First-principles data

VN (Fm-3m); PBE; unit-cell volume 70.49 Å³; number of formula units Z 4
Se (P3121); PET-OMAD-S+D3(BJ) (machine-learned potential) (remark: doubtful: it relaxed to a cell whose proportions differ from the given one's by over 8%); unit-cell volume 67.22 Å³; number of atoms in the cell 3
ScB3N4 (Amm2); PBEsol; unit-cell volume 127.4 Å³; number of atoms in the cell 16
Lu2S3 (R-3c); PBEsol+D3; unit-cell volume (hexagonal axes, Z = 6) 680.5 Å³